Computed values

| crystal | symmetry | method | remark | NAC-corrected ω_max at Γ [cm-1] |
|---|---|---|---|---|
| tetragonal Na3SbS4 | P-421c | r2SCAN0 | - | 423 |
| monoclinic CuO | - | revTPSS | the same as without the splitting, since it is a metal in revTPSS | 549 |